[Stillinger-Weber (force field)] Hg2ZnTe3 (Cc): cell volume V = 763.8 Å³, number of formula units Z = 4
[r²SCAN+U] CoCr3P6Te2O24 (P1): cell volume V (36 atoms) = 452.5 Å³
[r²SCAN+U] CuMn2F6 (P2/c): cell volume V (Z = 2) = 234.5 Å³, volume per atom = 13.03 Å³
[SevenNet-l3i5 (machine-learned potential)] tantalum manganese phosphide TaMn2P2 (I4/mmm) (remark: doubtful: it relaxed to a cell whose proportions differ from the given one's by over 8%): cell volume V = 131.0 Å³, number of atoms in the cell = 10, volume per atom = 13.10 Å³
[r²SCAN] HfReNi2B2 (P6222): cell volume V = 198.2 Å³, number of formula units Z = 3
[r²SCAN+rVV10] HeAs2Se3 (Pmn21): cell volume V = 307.1 Å³, number of formula units Z = 2
[r²SCAN+rVV10] Rh2SnAs (P21/c): cell volume V (16 atoms) = 266.9 Å³, volume per atom = 16.68 Å³
[r²SCAN] Mg5NbRh6 (P-3m1): cell volume V (Z = 1) = 179.5 Å³, volume per atom = 14.96 Å³
[r²SCAN+rVV10] TlCu2GeTe4 (I-42m): cell volume V = 475.5 Å³, number of formula units Z = 2, volume per atom = 29.72 Å³
[r²SCAN+D4] SrAu2SiSe4 (I222): cell volume V (Z = 2) = 418.9 Å³
[GGA-PBEsol] BiAs (bismuth arsenide) (R3m): cell volume V (hexagonal axes, 6 atoms) = 163.2 Å³
[r²SCAN] full-Heusler Pd2MnGe: cell volume V = 236.8 Å³, number of atoms in the cell = 16